Within DFT-r2SCAN, spinel CdCr2Se4 (Fd-3m) is found to have a volume of the conventional unit cell (56 atoms) of 1262 Å³.
Within DFT-r2SCAN, GaSi (P-1) is found to have a volume of the conventional unit cell of 1619 Å³, a number of atoms in the cell of 80 and a volume per atom of 20.24 Å³.
Within DFT-PBE, L12 FePd₃ (Pm-3m) is found to have a volume of the conventional unit cell (Z = 1) of 58.84 Å³.
Within DFT-PBEsol, Tl₂MgSiS₄ (I-42m) is found to have a volume of the conventional unit cell of 369.8 Å³ and a number of atoms in the cell of 16.
SnSi4C5 (R3m) was studied in DFT-PBEsol, where its volume of the conventional unit cell (hexagonal axes, 30 atoms) equals 342.0 Å³.
Within SevenNet-l3i5 (machine-learned potential), CrSi2 (Fddd) is found to have a volume of the conventional unit cell of 284.1 Å³ and a number of formula units Z of 8.
Within DFT-PBE, Y₂MgCo (Pmn2₁) is found to have a volume of the conventional unit cell (Z = 2) of 195.0 Å³.
Within r2SCAN+rVV10, Rb₃SbSe₃ (P2₁3) is found to have a volume of the conventional unit cell (28 atoms) of 1029 Å³.
Within r2SCAN+D3(BJ), ZrTe₂ (P-3m1) is found to have a volume of the conventional unit cell of 92.26 Å³, a number of formula units Z of 1 and a volume per atom of 30.75 Å³.
Within DFT-PBE, Sn2SiGeO8 (Immm) is found to have a volume of the conventional unit cell (24 atoms) of 256.3 Å³ and a volume per atom of 10.68 Å³.
Within DFT-r2SCAN, Sc₄P₂SeS (C2/c) is found to have a volume of the conventional unit cell (32 atoms) of 606.3 Å³ and a volume per atom of 18.95 Å³.
Within DFT-r2SCAN, Zr4CN3 (P63/mmc) is found to have a volume of the conventional unit cell of 393.6 Å³, a number of atoms in the cell of 32 and a volume per atom of 12.30 Å³.